r²SCAN+rVV10 gives orthorhombic Ac$_{2}$Ba$_{2}$Te$_{5}$ (Cmce) an energy above the hull (EAH) of 0.0 meV/atom, an E$_{coh}$ of 4.75 eV atom⁻¹, a mass per unit volume of 6.57 g/cm^3 and a heat of formation with spin-orbit effects included of -2.001 eV atom⁻¹.